Simulation summary

Crystal & Space group & Theory & Remark & Net moment per formula unit [μB] \\
\hline
Ba2Co2Zn & R-3m & rMS-RPBEl & another spin order may be lower & 2.36 \\